Simulation summary

| crystal | symmetry | theory | result |
|---|---|---|---|
| AsTeV | Immm | r2SCAN | energy above hull 144 meV/atom; cohesive energy 3.62 eV/atom; states at Fermi level 0.31 per eV per atom; unenhanced Sommerfeld coefficient 2.19 mJ/(mol K²); density 7.02 g/cm³; formation energy with spin-orbit coupling -0.343 eV/atom |
| GeSiTi₂Zr₂ | P4mm | PBEsol+DMFT | electronic heat capacity coefficient γ 15.942 mJ/(mol K²) |
| K₂Cd(SeCN)₄·2H₂O | C2/c | r2SCAN+rVV10 | isochoric heat capacity (50 K) 145 J/(mol K); isochoric heat capacity (100 K) 237 J/(mol K); isochoric heat capacity (200 K) 330 J/(mol K); isochoric heat capacity (298 K) 374 J/(mol K); isochoric heat capacity (600 K) 430 J/(mol K); isochoric heat capacity (1000 K) 464 J/(mol K) |
| HfO₄Zr | P4̄m2 | harmonic phonons in HSE06 (as a correction to r2SCAN's) | vibrational entropy at 298 K by HSE06 117.0 J/(mol K); harmonic heat capacity at 298 K by HSE06 112.8 J/(mol K); ratio of the lowest phonon gap's upper edge to its lower (1 if there is no gap) by HSE06 1; highest phonon at Γ without the LO shift by HSE06 666 cm⁻¹; most imaginary phonon (negative, or 0 if there is none) by HSE06 0 cm⁻¹; lowest optical phonon at Γ (negative if imaginary) by HSE06 89 cm⁻¹ |
| AlGaOY₄ | Cmcm | r2SCAN | energy above hull 79 meV/atom; cohesive energy 4.90 eV/atom; states at Fermi level 0.29 per eV per atom; unenhanced Sommerfeld coefficient 4.83 mJ/(mol K²); density 4.71 g/cm³ |
| BaBiGa | P3m1 | PET-OMAD-S (machine-learned potential) | lowest optical phonon at the zone centre (negative if imaginary) 84.09 cm⁻¹; mean linear thermal expansion coefficient at 300 K 17.40 10⁻⁶/K; mean Grüneisen parameter at 300 K 1.264; heat capacity at constant pressure at 300 K 75.06 J/(mol K); entropy at 298.15 K 152.76 J/(mol K) |
| Cr₄W | I4/m | PBEsol+DMFT | electronic heat capacity coefficient γ 9.455 mJ/(mol K²) |
| CaIn₇Pd₂ | I4/mmm | r2SCAN | energy above hull 15 meV/atom; cohesive energy 3.18 eV/atom; states at Fermi level 0.31 per eV per atom; unenhanced Sommerfeld coefficient 7.2 mJ/(mol K²); density 7.57 g/cm³ |